DFT results

Formula & Symmetry & System & Functional & Remark & Result \\
\hline
orthorhombic ordered SnSe$_{0.5}$S$_{1.5}$ & Pmn2$_1$, orthorhombic & - & r2SCAN+rVV10 & - & bulk modulus 34 GPa \\
cubic AlCu$_4$Sc & F-43m, cubic & - & r2SCAN & - & ΔH$_f$ -0.3 eV per atom \\
rhombohedral CrN$_2$Sc & R-3m, rhombohedral & (10-11) surface, terminated by a half layer of Cr, with N beneath & r2SCAN & - & local moment on the chromium atoms nearest the surface 1.82 μB \\
monoclinic Br$_5$MgRbSr & C2/c, monoclinic & - & HSE06 & - & computed band gap E$_g$ 5.5 eV \\
rhombohedral BrClInTl & R3m, rhombohedral & - & r2SCAN+rVV10 & - & energy above hull (E$_{hull}$) 83 meV per atom; cohesive energy 2.85 eV per atom; theoretical density 5.43 g/cm^3; SOC-corrected formation energy -0.859 eV per atom \\
WC deposited on SiGe (001) & - & - & r2SCAN with HSE06 band edges & this method failed its lab check & n-SBH 0.65 eV; p-SBH 0.38 eV \\
cubic Ba$_2$O$_6$PbZr & Fm-3m, cubic & - & LDA & doubtful: the cell and its end members may not have kept one structure & energy relative to the composition-weighted average of BaZrO$_3$ and BaPbO$_3$ in their Pm-3m forms -22.17 meV per atom \\
monoclinic H$_{18}$I$_6$N$_6$Ni & C2/c, monoclinic & - & r2SCAN+U+rVV10 & - & electric field gradient V$_{zz}$ at Ni 1.31 ×10²¹ V/m²; η$_Q$(Ni) 0.02; Ni quadrupolar coupling constant C$_Q$ (absolute value) 5.12 MHz; highest nuclear quadrupole resonance frequency of nickel 2.56 MHz \\
Ba3NiC4 & C2/m & - & HSE06 & - & computed band gap E$_g$ 0.0 eV \\
monoclinic Ba$_2$O$_6$SrW & C2/m, monoclinic & substitutional nitrogen on the oxygen site, crystallographic position 8j, x/a = 0.04, y/b = 0.27, z/c = 0.32 & DD-RSH-CAM & further charges may be stable & triple donor level (3+/2+) above E$_v$ 1.73 eV; triple donor level (3+/2+) below E$_c$ 3.88 eV; double donor level (2+/1+) above E$_v$ 2.88 eV; double donor level (2+/1+) below E$_c$ 2.73 eV; transition level (1+/1-) above E$_v$ 2.98 eV; transition level (1+/1-) below E$_c$ 2.63 eV \\
orthorhombic C$_{15}$HF$_{11}$N$_2$O$_2$ & Cmc2$_1$, orthorhombic & - & r2SCAN+rVV10 & - & electric field gradient V$_{zz}$ at H 2.57 ×10²¹ V/m²; η$_Q$(H) 0.01; H quadrupolar coupling constant C$_Q$ (absolute value) 0.178 MHz; highest nuclear quadrupole resonance frequency of hydrogen 0.134 MHz; electric field gradient V$_{zz}$ at O -14.9 ×10²¹ V/m²; η$_Q$(O) 0.02 \\
tetragonal CSb$_2$Y$_4$ & I4/mmm, tetragonal & - & r2SCAN+rVV10 & - & density of states at the Fermi level with spin-orbit coupling 0.71 per eV per atom \\
tetragonal LiMnSb & P4/nmm, tetragonal & - & r2SCAN & - & maximum local spin magnetic moment μ$_{spin}$ within a sphere 4.24 μB \\
orthorhombic perovskite GaO$_3$Y & - & (100) surface, terminated by 2 O, with Y beneath & r2SCAN & - & specific surface energy 1.4 J m-2 \\
tetragonal OPrSbZn & P4/nmm, tetragonal & - & r2SCAN shifted to the HSE06 gap & 4f levels left out & computed absorption onset energy minus bandgap 1.84 eV; direct absorption onset at α = 10 μm⁻¹ 2.76 eV; direct contribution to the absorption coefficient at 589 nm 0.20 per μm; ideal solar cell efficiency for a 0.5 μm thick absorber with direct absorption only 3.3 % \\
BaIrH5 & Pna21 & - & r2SCAN & - & effective electron mass in the c direction 0.58 m_e; electron effective mass along b 1.4 m_e; m$_e$*[100] 4.5 m_e \\
orthorhombic GaIrSc & Pnma, orthorhombic & - & r2SCAN & - & modulus of rigidity (G) 35.5 GPa; Young's modulus of elasticity 98.5 GPa; Poisson's ratio (μ) 0.39; theoretical density 10 g/cm^3; B 144 GPa; universal elastic anisotropy (A$_U$) 0.89 \\
hexagonal Br$_3$CsNi & P6$_3$/mmc, hexagonal & - & HSE06 & - & computed smallest valence-to-conduction band separation at the same k-point 3.68 eV \\
tetragonal BiGaPd$_2$Zr$_2$ & I-42d, tetragonal & (101) surface, Pd-terminated, with ZrBi, Pd and ZrGa beneath, from the bulk band edges & HSE06 & - & surface IP 4.2 eV \\
tetragonal Ga$_2$Se$_4$Te & I4/m, tetragonal & substitutional iodine on the selenium site & r2SCAN+rVV10 with HSE06 band edges & further charges may be stable & zero-phonon line for hole capture in charge state 0 1.58 eV; Franck–Condon relaxation energy on hole trapping by the 0 charge state 0.67 eV; mean phonon energy ħω for hole capture at q = 0 16 meV; Huang–Rhys factor (lower bound) for hole capture in the 0 charge state 42.9; classical activation energy for non-radiative capture of a hole by the defect with charge 0 0.31 eV; PL peak position for radiative hole capture by the 0 charge state 0.91 eV \\
tetragonal BaIn$_2$Ir$_4$Sn$_4$ & I-42m, tetragonal & - & r2SCAN & - & mean atomic volume 22 Å^3/atom \\
orthorhombic Al$_2$Sr$_3$Zn$_3$ & Cmcm, orthorhombic & - & r2SCAN & - & NN Zn–Al separation 2.61 angstrom; NN Sr–Zn separation 3.23 angstrom \\
orthorhombic Cr$_2$O$_8$SnTe & Cmmm, orthorhombic & - & HSE06 & - & computed smallest valence-to-conduction band separation at the same k-point 2.80 eV; computed band gap in the presence of spin-orbit coupling 2.75 eV \\
tetragonal CaHfIr$_2$Zr & I-4m2, tetragonal & - & r2SCAN & - & elastic constant C$_{11}$ 159 GPa; elastic constant C$_{12}$ 116 GPa; elastic constant C$_{13}$ 101 GPa; elastic constant C$_{33}$ 199 GPa; elastic constant C$_{44}$ 29.8 GPa; elastic constant C$_{66}$ 54.3 GPa \\
triclinic PbC$_4$NH$_5$S$_2$ & P-1, triclinic & - & r2SCAN+rVV10 & - & rms displacement u$_{rms}$ of N along [100] at T = 298 K 0.184 angstrom; b-axis RMS displacement of N at 298 K 0.174 angstrom; u$_{rms}$ of N along c at 298 K 0.166 angstrom; rms displacement u$_{rms}$ of H along [100] at T = 298 K 0.223 angstrom; b-axis RMS displacement of H at 298 K 0.212 angstrom; u$_{rms}$ of H along c at 298 K 0.207 angstrom \\
orthorhombic Ag$_2$BaSiTe$_4$ & I222, orthorhombic & - & r2SCAN+rVV10 & - & ΔH$_f$ -0.6 eV per atom \\
monoclinic B$_{10}$CdLa$_2$O$_{19}$ & C2, monoclinic & - & r2SCAN & - & hole mass 25° off the ab-plane normal 10 m_e; effective mass of holes in the b direction 25 m_e; hole effective mass along a direction 14° from [10−1] 30 m_e \\
SrPdRhO$_6$ & P312 & - & r2SCAN and HSE06 & signs depend on the cell's orientation & piezoelectric coefficient d$_{14}$ -5.8 pC/N; piezoelectric coefficient d$_{22}$ -2.3 pC/N \\
TiGe$_2$ deposited on BP (001) & - & - & r2SCAN with HSE06 band edges & this method failed a lab check: a barrier's change between two contacts on one III–V crystal; this method failed a lab check: a barrier's change between two nitrides or other such compounds on Si or Ge & n-SBH 1.00 eV; p-SBH 0.95 eV \\
InAs/In$_{0.875}$Ga$_{0.125}$As$_{0.3125}$P$_{0.6875}$ interface, coherently strained to (001)-oriented InP & - & - & HSE06+SOC & - & conduction-band edge of In$_{0.875}$Ga$_{0.125}$As$_{0.3125}$P$_{0.6875}$ above that of InAs 0.331 eV; valence-band edge of InAs above that of In$_{0.875}$Ga$_{0.125}$As$_{0.3125}$P$_{0.6875}$ 0.415 eV; computed band gap of InAs 0.319 eV; computed band gap of In$_{0.875}$Ga$_{0.125}$As$_{0.3125}$P$_{0.6875}$ 1.064 eV \\
tetragonal FeGe$_4$La$_2$Mn$_3$ & P-4m2, tetragonal & - & r2SCAN & - & net magnetization 0.0 μ_B/atom \\
NiCu12Au3 & P4/mmm & - & r2SCAN & - & plasma frequency 6.22 eV; rms band velocity at the Fermi level 8.93 ×10⁵ m/s; bulk resistivity × electron mean free path 12.0 ×10⁻¹⁶ Ω m²; ħω_p,min 6.06 eV; maximum plasma frequency 6.30 eV; ρ$_{0λ}$ along the best axis 11.7 ×10⁻¹⁶ Ω m² \\